Calculated properties

| Crystal | Space group | Functional | Result |
|---|---|---|---|
| TaMoSe$_4$ | #187 | r2SCAN+rVV10 | cell volume V 129.0 Å³; number of atoms in the cell 6 |
| CsCu$_4$Sb$_2$ | #65 | r2SCAN+rVV10 | volume of the unit cell 323.1 Å³; number of formula units Z 2; volume per atom 23.08 Å³ |
| MnNi$_2$P | #63 | r2SCAN+rVV10 | volume of the unit cell (Z = 4) 186.4 Å³ |
| ScBiS$_2$ | #15 | r2SCAN-L | unit-cell volume 395.2 Å³; number of atoms in the cell 16; volume per atom 24.70 Å³ |
| NaBeP | #187 | PET-MAD-S 1.6 (machine-learned potential) | unit cell volume (Z = 1) 51.86 Å³ |
| Cs$_2$AgI$_3$ | #62 | r2SCAN+rVV10 | cell volume (Z = 4) 1089 Å³ |
| GdYB$_8$ | #65 | DFT-r2SCAN | unit cell volume 408.8 Å³; number of formula units Z 4 |
| Sc$_3$Ru$_2$Al | #123 | r2SCAN+SOC | unit cell volume 104.4 Å³; number of formula units Z 1 |